DFT results

| crystal | symmetry | case | method | remark | result |
|---|---|---|---|---|---|
| Se5 V1 | - | Nb at the vanadium position (Nb_V) in a sheet, on 1 of 6 sublattice sites | DFT (r2SCAN) | - | lattice constant a 3.580 Å; lattice constant b 12.12 Å; height between the outermost atoms 4.911 Å; mean distance from the doped site to its 8 nearest neighbours 2.682 Å; change in area per atom 0.426 % |
| Al1 Ga2 Ir3 | P4/mmm | ε_biax = +1.5% in the (001) plane, all other strains zero | DFT (PBEsol) | doubtful: the average over energy may be far from the value at the Fermi level itself, and can even change the other way | density of states within about 0.2 eV of the Fermi level 0.436 states/eV per atom |